r²SCAN run on Ba₃SrN₂F₂ (space group Cm, #8) finished: per-atom electron population of the occupied Ba(5p) states = 5.9, VBM-referenced center of mass of the occupied Ba 5p partial DOS = -12.39 eV, per-atom electron population of the occupied N(2p) states = 4.8, VBM-referenced center of mass of the occupied N 2p partial DOS = -0.32 eV, per-atom electron population of the occupied F(2p) states = 5.8, VBM-referenced center of mass of the occupied F 2p partial DOS = -5.62 eV
r²SCAN run on Ni₃P (space group Pnma, #62) finished: per-atom electron population of the occupied Ni(3d) states = 8.9, centre of gravity of the occupied Ni 3d states with respect to the Fermi energy = -2.17 eV, per-atom electron population of the occupied P(3p) states = 3.8, centre of gravity of the occupied P 3p states with respect to the Fermi energy = -6.18 eV
r2SCAN+rVV10 run on Y₄SbAs₂Te (space group P2/m, #10) finished: per-atom electron population of the occupied Y(4d) states = 2.0, per-atom electron population of the occupied Sb(5s) states = 1.5, centre of gravity of the occupied Sb 5s states with respect to the Fermi energy = -9.59 eV, per-atom electron population of the occupied Sb(5p) states = 3.9, centre of gravity of the occupied Sb 5p states with respect to the Fermi energy = -2.61 eV, per-atom electron population of the occupied As(4s) states = 1.5
r²SCAN run on X1-Er₂SiO₅ finished: per-atom electron population of the occupied Er(5d) states = 1.2, VBM-referenced center of mass of the occupied Er 5d partial DOS = -2.72 eV, per-atom electron population of the occupied Si(3p) states = 0.9, VBM-referenced center of mass of the occupied Si 3p partial DOS = -3.95 eV, per-atom electron population of the occupied O(2p) states = 5.0, VBM-referenced center of mass of the occupied O 2p partial DOS = -2.22 eV
r²SCAN run on Nb₄GeC₂N (space group P6̄m2, #187) finished: per-atom electron population of the occupied Nb(4d) states = 3.7, centre of gravity of the occupied Nb 4d states with respect to the Fermi energy = -3.72 eV, per-atom electron population of the occupied Ge(4s) states = 1.4, centre of gravity of the occupied Ge 4s states with respect to the Fermi energy = -9.11 eV, per-atom electron population of the occupied Ge(4p) states = 2.7, centre of gravity of the occupied Ge 4p states with respect to the Fermi energy = -3.49 eV
r²SCAN run on VAsO₄ (space group P2₁/c, #14) finished: per-atom electron population of the occupied O(2p) states = 5.0, VBM-referenced center of mass of the occupied O 2p partial DOS = -4.89 eV
r²SCAN run on Mg₂In₆Sn (space group C2/m, #12) finished: per-atom electron population of the occupied In(5s) states = 1.3, centre of gravity of the occupied In 5s states with respect to the Fermi energy = -4.78 eV, per-atom electron population of the occupied In(5p) states = 2.0, centre of gravity of the occupied In 5p states with respect to the Fermi energy = -3.39 eV, per-atom electron population of the occupied Sn(5s) states = 1.6, centre of gravity of the occupied Sn 5s states with respect to the Fermi energy = -7.03 eV
r²SCAN run on MgPt₆Al₈ (space group R3̄, #148) finished: per-atom electron population of the occupied Pt(5d) states = 9.1, centre of gravity of the occupied Pt 5d states with respect to the Fermi energy = -4.20 eV, per-atom electron population of the occupied Al(3p) states = 2.2, centre of gravity of the occupied Al 3p states with respect to the Fermi energy = -4.06 eV
r2SCAN+rVV10 run on Rb3Pb2CeSe6 (space group C2/m) finished: per-atom electron population of the occupied Rb(4p) states = 6.0, centre of gravity of the occupied Rb 4p states with respect to the Fermi energy = -10.65 eV, per-atom electron population of the occupied Pb(6s) states = 1.9, centre of gravity of the occupied Pb 6s states with respect to the Fermi energy = -6.86 eV, per-atom electron population of the occupied Pb(6p) states = 1.6, per-atom electron population of the occupied Ce(5d) states = 2.1
r2SCAN+U run on TlIn₂PuI₆ (space group R3, #146) finished: per-atom electron population of the occupied Pu(6d) states = 2.0, per-atom electron population of the occupied Pu(5f) states = 5.3, VBM-referenced center of mass of the occupied Pu 5f partial DOS = -1.39 eV, per-atom electron population of the occupied I(5p) states = 5.2, VBM-referenced center of mass of the occupied I 5p partial DOS = -2.00 eV
r²SCAN run on Nb₃Rh₂Pt (space group P4/mmm, #123) finished: per-atom electron population of the occupied Nb(4d) states = 4.2, centre of gravity of the occupied Nb 4d states with respect to the Fermi energy = -2.47 eV, per-atom electron population of the occupied Rh(4d) states = 8.2, centre of gravity of the occupied Rh 4d states with respect to the Fermi energy = -3.00 eV, per-atom electron population of the occupied Pt(5d) states = 8.8, centre of gravity of the occupied Pt 5d states with respect to the Fermi energy = -4.11 eV
r2SCAN+U run on U(PO4)(OH) (space group Cmce) finished: per-atom electron population of the occupied U(6d) states = 1.4, VBM-referenced center of mass of the occupied U 6d partial DOS = -5.33 eV, per-atom electron population of the occupied U(5f) states = 2.6, VBM-referenced center of mass of the occupied U 5f partial DOS = -0.87 eV, per-atom electron population of the occupied H(1s) states = 0.3, VBM-referenced center of mass of the occupied H 1s partial DOS = -6.77 eV